Calculated properties

CsLaHgTe3 [Cmcm]
functional: r²SCAN+rVV10
valence-band separation E_v1 − E_v2: 0.07 eV